crystal, symmetry, theory, result
GaAlP₂, "P4̄m2, No. 115", r2SCAN, conventional cell volume 82.33 Å³; number of formula units Z 1; volume per atom 20.58 Å³
KCuFeS₂, "I4̄m2, No. 119", r2SCAN, conventional cell volume (10 atoms) 198.4 Å³
TiRhAl₆, "P4/mmm, No. 123", PBEsol, conventional cell volume 118.9 Å³; number of atoms in the cell 8
Fe2Rh5Si, Pbam, r2SCAN, conventional cell volume (16 atoms) 212.6 Å³
ordered Si₀.₅Ge₀.₅S₂, "P1, No. 1", PBEsol, conventional cell volume (24 atoms) 540.6 Å³
TiVS4, I41md, LDA, conventional cell volume (24 atoms) 415.3 Å³; volume per atom 17.30 Å³
C₁₄H₂₈N₁₂O₁₀, "P1̄, No. 2", r2SCAN+rVV10, conventional cell volume 508.8 Å³; number of atoms in the cell 64; volume per atom 7.950 Å³
WTiS₂Se₂, "P3m1, No. 156", r2SCAN+D3(BJ), conventional cell volume (Z = 1) 118.8 Å³